Calculated properties

SrRhH5 [Pbcm]; r²SCAN shifted to the HSE06 gap; computed absorption threshold measured from the band-gap energy 0.51 eV; photon energy hν at the 10 per micron onset of direct absorption 3.61 eV; direct optical absorption coefficient α at λ = 589 nm 0.00 per μm; maximum theoretical PV efficiency for a 0.5-micrometer-thick absorber (direct absorption only) 3.7 %